Calculated properties

Calculations on non-crystalline Si₀.₆₂P₀.₃Y₀.₀₈O₂.₁₁ with r²SCAN+rVV10 (remark: a learned potential made the glass) yield a vibrational entropy at 300 K of 1.79 k_B per atom and a zero-point energy of 103 meV/atom.

With a learned potential, harmonic, on a structure that the potential relaxed and DFT didn't, we obtain for ScGa₃O₆ in Pna2₁ a ratio of the lowest phonon gap's upper edge to its lower (1 if there is no gap) by a learned potential of 1, a zero-point energy by a learned potential of 73.5 meV per atom and a vibrational entropy at 298 K by a learned potential of 167 J/(mol K).